DFT results

We ran PBE on Mn$_5$Ni$_2$O$_{12}$ (space group P-1) and found that its volume of the conventional unit cell is 191.3 Å³, its number of formula units Z is 1 and its volume per atom is 10.07 Å³.